First-principles data

tetragonal AlSr₂O₃F (space group P4/nmm) was studied in r²SCAN, where its cV(298 K) equals 0.520 J/g·K.